Simulation summary

crystal & symmetry & functional & remark & result \\
\hline
tetragonal rutile SnO₂ & - & r2SCAN+rVV10 & - & unit cell volume (Z = 2) 72.00 Å³ \\
SrNa₆F₈ & R3̄ & PET-MAD-S 1.6 (machine-learned potential) & - & unit cell volume (hexagonal axes) 621.3 Å³; number of atoms in the cell 45 \\
HgIn₄Bi₄Se & R3m & PET-OMat-S (machine-learned potential) & - & unit cell volume (hexagonal axes) 1160 Å³; number of formula units Z 3; volume per atom 38.68 Å³ \\
Cd4S3Se & Cm & Stillinger-Weber (force field) & - & unit cell volume 408.4 Å³; number of formula units Z 2 \\
W3O5 & Pnma & r2SCAN meta-GGA & - & unit cell volume 796.2 Å³; number of atoms in the cell 64 \\
CsSrAsSe₄ & P2₁ & r2SCAN+rVV10 & - & unit cell volume 459.8 Å³; number of atoms in the cell 14; volume per atom 32.84 Å³ \\
Ba₂CrTeO₆ & R3̄m & PBE+U & - & unit cell volume (hexagonal axes) 907.2 Å³; number of atoms in the cell 60 \\
ε-HfH₂ & - & SevenNet-l3i5 (machine-learned potential) & - & unit cell volume 52.09 Å³; number of atoms in the cell 6 \\
Zr₂FeGaC & P4/mmm & DFT (PBEsol) & not the ground state & unit cell volume (Z = 1) 75.67 Å³; volume per atom 15.13 Å³ \\
Na₃Pd & Fm3̄m & r2SCAN meta-GGA & - & unit cell volume (16 atoms) 365.0 Å³ \\
NiPdSi₂ & Pmc2₁ & r2SCAN meta-GGA & - & unit cell volume (Z = 2) 106.9 Å³; volume per atom 13.36 Å³ \\
Sr₂BiAlO₆ & R3̄ & rev-vdW-DF2 & - & unit cell volume (hexagonal axes) 382.5 Å³; number of atoms in the cell 30; volume per atom 12.75 Å³ \\
NaTl-type LiZn & Fd3̄m & DFT (PBE) & - & unit cell volume 234.7 Å³; number of formula units Z 8 \\
La₂CoSnO₆ & P4/mmm & PET-OMat-S (machine-learned potential) & - & unit cell volume (10 atoms) 131.4 Å³ \\
Hf₄SSe₇ & P3m1 & r2SCAN+D3(BJ) & - & unit cell volume 298.2 Å³; number of formula units Z 1 \\
BAl₂N₃ & Cc & PET-OMat-S (machine-learned potential) & - & unit cell volume 214.7 Å³; number of formula units Z 4 \\
GdPd₂Al₃ & P6/mmm & HSE06 hybrid DFT & - & unit cell volume 106.2 Å³; number of formula units Z 1 \\
Cu₂Se₃ & Pnnm & r2SCAN+rVV10 & - & unit cell volume (Z = 4) 405.6 Å³; volume per atom 20.28 Å³ \\
RbLiSnCl₆ & P312 & SevenNet-l3i5+D3(BJ) (machine-learned potential) & - & unit cell volume 261.0 Å³; number of atoms in the cell 9 \\
CdGa₄As₄S & R3m & r2SCAN meta-GGA & - & unit cell volume (hexagonal axes, Z = 3) 696.3 Å³; volume per atom 23.21 Å³ \\
SiS & Cmc2₁ & rVV10 & - & unit cell volume 179.4 Å³; number of atoms in the cell 8 \\
KBa₂Ta₃O₁₀ & Amm2 & r2SCAN+rVV10 & - & unit cell volume (Z = 2) 480.6 Å³; volume per atom 15.02 Å³ \\
Li4MgSn2S7 & Cc & r2SCAN meta-GGA & - & unit cell volume (56 atoms) 1248 Å³ \\
Sr₂Ge₂Se₅ & P2₁/c & r2SCAN+rVV10 & - & unit cell volume 954.0 Å³; number of formula units Z 4 \\
monoclinic LaTaO₄ & - & r2SCAN meta-GGA & - & unit cell volume 328.1 Å³; number of atoms in the cell 24 \\
AgAl & P2₁3 & EAM (force field) & - & unit cell volume 140.3 Å³; number of atoms in the cell 8 \\
W₂MoNi & P4/mmm & WC & - & unit cell volume 57.43 Å³; number of formula units Z 1; volume per atom 14.36 Å³ \\
KSr₇As₃Te₃ & R3 & r2SCAN+rVV10 & - & unit cell volume (hexagonal axes, Z = 3) 1363 Å³ \\
CdHg₃Te₃Se & Cm & Stillinger-Weber (force field) & - & unit cell volume (16 atoms) 516.1 Å³ \\
Mg₂Ag₃Zn & Cmmm & r2SCAN meta-GGA & - & unit cell volume 205.6 Å³; number of atoms in the cell 12 \\
LaRhGa4 & Pmma & r2SCAN meta-GGA & - & unit cell volume (Z = 2) 226.9 Å³ \\
Sc2TaN3 & Pnma & r2SCAN meta-GGA & - & unit cell volume 261.6 Å³; number of atoms in the cell 24 \\